DFT results

TaNbO5 (P2/m) by PET-OMat-S (machine-learned potential) -> unit cell volume 254.9 Å³, number of atoms in the cell 14
tetragonal Al9Fe6Ge (P4mm) by r²SCAN -> unit cell volume (Z = 1) 200.8 Å³